Task: estimate the r²SCAN+U result for rhodonite (MnSiO3) (P-1).
Answer: calculated change in the smallest direct energy gap per unit volumetric strain -0.20 eV, slope of ln(magnetic moment) vs. ln(volume) 0.05 and bulk modulus under hydrostatic loading 101 GPa
In experiments on MnSiO3 (clinopyroxene P21/c), the bulk modulus is 102 GPa.

Q: What does r²SCAN give for α-CuMoO4?
A: The calculated change in the smallest direct energy gap per unit volumetric strain is 3.98 eV, the slope of ln(magnetic moment) vs. ln(volume) is 0.08 and the bulk modulus under hydrostatic loading is 47.7 GPa.
Measurements on CuMoO4 (α, P-1) find a bulk modulus of 67 GPa (second-order Birch-Murnaghan fit, B' fixed at 4, high-pressure powder XRD).

Task: estimate the r²SCAN+rVV10 result for Ba2S2Se2Zr (I4/mmm, tetragonal).
Answer: calculated change in the smallest direct energy gap per unit volumetric strain 2.57 eV and bulk modulus under hydrostatic loading 58.3 GPa

Task: estimate the r²SCAN result for AgF2O2P (C2/c, monoclinic).
Answer: calculated change in the smallest direct energy gap per unit volumetric strain 0.97 eV and bulk modulus under hydrostatic loading 14.1 GPa

Q: What does r²SCAN give for GeO2 (I4/m, tetragonal)?
A: The calculated change in the smallest direct energy gap per unit volumetric strain is -8.54 eV and the bulk modulus under hydrostatic loading is 142 GPa.
In the lab, GeO2 (argutite, P42/mnm) shows a bulk modulus of 258 GPa (isothermal).

Task: estimate the r²SCAN result for Ga2MnS2Se2 (C2, monoclinic).
Answer: calculated change in the smallest direct energy gap per unit volumetric strain -2.53 eV, slope of ln(magnetic moment) vs. ln(volume) 0.05 and bulk modulus under hydrostatic loading 41.8 GPa